r2SCAN+rVV10 run on AcInSn2Br8 (actinium indium tin bromide) [No. 2] finished: mean Bader basin volume (In) = 31.8 Å³, mean Bader basin volume (Ac) = 26.0 Å³, mean Bader basin volume (Sn) = 26.1 Å³, mean Bader basin volume (Br) = 40.7 Å³
r²SCAN run on Rb2RhAgH6 (rubidium rhodium silver hydride) [No. 164] finished: mean Bader basin volume (Rb) = 30.1 Å³, mean Bader basin volume (Rh) = 16.8 Å³, mean Bader basin volume (Ag) = 24.7 Å³, mean Bader basin volume (H) = 10.3 Å³
r2SCAN+rVV10 run on Cd2AsBr [No. 122] finished: mean Bader basin volume (Cd) = 25.0 Å³, mean Bader basin volume (As) = 34.0 Å³, mean Bader basin volume (Br) = 38.4 Å³
r²SCAN run on hcp Au [No. 194] finished: mean Bader basin volume (Au) = 17.6 Å³
r2SCAN+rVV10 run on NaHgAuSe2 (sodium mercury gold selenide) [No. 49] finished: mean Bader basin volume (Na) = 9.4 Å³, mean Bader basin volume (Hg) = 25.6 Å³, mean Bader basin volume (Au) = 30.7 Å³, mean Bader basin volume (Se) = 30.7 Å³
r2SCAN+rVV10 run on Pd(SO4)2 [No. 12] finished: mean Bader basin volume (Pd) = 12.1 Å³, mean Bader basin volume (S) = 3.7 Å³, mean Bader basin volume (O) = 14.8 Å³
r2SCAN+rVV10 run on Rb2CdUTe4 [P2/m] finished: mean Bader basin volume (Rb) = 29.9 Å³, mean Bader basin volume (Cd) = 20.9 Å³, mean Bader basin volume (U) = 23.1 Å³, mean Bader basin volume (Te) = 47.5 Å³
r2SCAN+rVV10 run on C14H11ClN2O4S [No. 4] finished: mean Bader basin volume (C) = 10.0 Å³, mean Bader basin volume (H) = 4.8 Å³, mean Bader basin volume (O) = 17.6 Å³, mean Bader basin volume (N) = 14.8 Å³, mean Bader basin volume (S) = 5.5 Å³, mean Bader basin volume (Cl) = 28.7 Å³
r2SCAN+rVV10 run on CsHgN (cesium mercury nitride) [No. 12] finished: mean Bader basin volume (Cs) = 41.0 Å³, mean Bader basin volume (Hg) = 37.8 Å³, mean Bader basin volume (N) = 20.1 Å³
r²SCAN run on HgTeO3 [P-1] finished: mean Bader basin volume (Hg) = 19.5 Å³, mean Bader basin volume (Te) = 18.2 Å³, mean Bader basin volume (O) = 13.9 Å³
r²SCAN run on NaRe2O2F6 [No. 12] finished: mean Bader basin volume (Na) = 8.4 Å³, mean Bader basin volume (Re) = 10.3 Å³, mean Bader basin volume (O) = 13.1 Å³, mean Bader basin volume (F) = 15.5 Å³
r2SCAN+U run on NaAg2CuCl6 (sodium silver copper chloride) [No. 1] finished: mean Bader basin volume (Na) = 9.4 Å³, mean Bader basin volume (Ag) = 18.3 Å³, mean Bader basin volume (Cu) = 11.4 Å³, mean Bader basin volume (Cl) = 28.7 Å³
r2SCAN+U run on Cu2NiO4 (copper nickel oxide) [No. 43] finished: mean Bader basin volume (Cu) = 8.7 Å³, mean Bader basin volume (Ni) = 9.1 Å³, mean Bader basin volume (O) = 11.3 Å³
r²SCAN run on intermetallic SrLaZn [No. 107] finished: mean Bader basin volume (Sr) = 26.2 Å³, mean Bader basin volume (La) = 40.7 Å³, mean Bader basin volume (Zn) = 35.9 Å³
r²SCAN run on Eu2GaO3F [P4/nmm] finished: mean Bader basin volume (Eu) = 17.8 Å³, mean Bader basin volume (Ga) = 7.2 Å³, mean Bader basin volume (O) = 12.6 Å³, mean Bader basin volume (F) = 14.8 Å³
r²SCAN run on Mn3Co4Sb (manganese cobalt antimonide) [No. 139] finished: mean Bader basin volume (Mn) = 10.8 Å³, mean Bader basin volume (Co) = 12.5 Å³, mean Bader basin volume (Sb) = 16.9 Å³
r²SCAN run on Ti5Sn3B (titanium tin boride) [No. 193] finished: mean Bader basin volume (Ti) = 11.5 Å³, mean Bader basin volume (Sn) = 27.2 Å³, mean Bader basin volume (B) = 14.4 Å³
r2SCAN+U+rVV10 run on K3Cu2Br7 (potassium copper bromide) [No. 139] finished: mean Bader basin volume (K) = 21.9 Å³, mean Bader basin volume (Cu) = 11.4 Å³, mean Bader basin volume (Br) = 34.9 Å³
r²SCAN run on intermetallic Sc3Ni2IrSn3 [No. 189] finished: mean Bader basin volume (Sc) = 11.4 Å³, mean Bader basin volume (Ni) = 20.1 Å³, mean Bader basin volume (Ir) = 22.8 Å³, mean Bader basin volume (Sn) = 22.4 Å³
r²SCAN run on Zr2V4Ga3N3 (zirconium vanadium gallium nitride) [No. 15] finished: mean Bader basin volume (Zr) = 13.8 Å³, mean Bader basin volume (V) = 9.8 Å³, mean Bader basin volume (Ga) = 18.4 Å³, mean Bader basin volume (N) = 10.4 Å³
r2SCAN+rVV10 run on C26H34N4O6S2 [No. 2] finished: mean Bader basin volume (C) = 8.5 Å³, mean Bader basin volume (H) = 5.9 Å³, mean Bader basin volume (O) = 15.7 Å³, mean Bader basin volume (N) = 15.4 Å³, mean Bader basin volume (S) = 29.2 Å³
r²SCAN run on Fe2CoAlC [P4/mmm] finished: mean Bader basin volume (Fe) = 12.2 Å³, mean Bader basin volume (Co) = 12.4 Å³, mean Bader basin volume (Al) = 8.8 Å³, mean Bader basin volume (C) = 8.4 Å³
r²SCAN run on Rb2NaMgF6 (rubidium sodium magnesium fluoride) [No. 225] finished: mean Bader basin volume (Rb) = 23.7 Å³, mean Bader basin volume (Na) = 7.6 Å³, mean Bader basin volume (Mg) = 4.3 Å³, mean Bader basin volume (F) = 15.3 Å³
r2SCAN+U run on Ti3O5 (titanium oxide) [No. 36] finished: mean Bader basin volume (Ti) = 7.9 Å³, mean Bader basin volume (O) = 14.2 Å³
r2SCAN+rVV10 run on InSb2Se4Cl [C2/m] finished: mean Bader basin volume (In) = 16.2 Å³, mean Bader basin volume (Sb) = 24.4 Å³, mean Bader basin volume (Se) = 29.4 Å³, mean Bader basin volume (Cl) = 32.1 Å³
r²SCAN run on intermetallic Sc6CuIn2 [No. 189] finished: mean Bader basin volume (Sc) = 14.9 Å³, mean Bader basin volume (Cu) = 33.6 Å³, mean Bader basin volume (In) = 39.7 Å³
r²SCAN run on Cs2In2(Te4O10)(TeO3)2 [No. 2] finished: mean Bader basin volume (Cs) = 36.6 Å³, mean Bader basin volume (In) = 11.6 Å³, mean Bader basin volume (Te) = 19.3 Å³, mean Bader basin volume (O) = 16.4 Å³
r²SCAN run on Sr2ZnNbO6 [P21/c] finished: mean Bader basin volume (Sr) = 15.8 Å³, mean Bader basin volume (Zn) = 7.9 Å³, mean Bader basin volume (Nb) = 8.7 Å³, mean Bader basin volume (O) = 12.9 Å³
r2SCAN+rVV10 run on MnTaS4 (manganese tantalum sulfide) [No. 31] finished: mean Bader basin volume (Mn) = 8.9 Å³, mean Bader basin volume (Ta) = 12.1 Å³, mean Bader basin volume (S) = 23.5 Å³
r²SCAN run on La4Ni2Ag3 [P2/m] finished: mean Bader basin volume (La) = 23.9 Å³, mean Bader basin volume (Ni) = 18.8 Å³, mean Bader basin volume (Ag) = 28.7 Å³
r2SCAN+rVV10 run on C14H11NO2 [No. 2] finished: mean Bader basin volume (C) = 9.8 Å³, mean Bader basin volume (H) = 6.2 Å³, mean Bader basin volume (O) = 18.1 Å³, mean Bader basin volume (N) = 15.2 Å³
r2SCAN+rVV10 run on BaCuMnTe3 (barium copper manganese telluride) [No. 63] finished: mean Bader basin volume (Ba) = 27.1 Å³, mean Bader basin volume (Cu) = 15.1 Å³, mean Bader basin volume (Mn) = 13.7 Å³, mean Bader basin volume (Te) = 36.9 Å³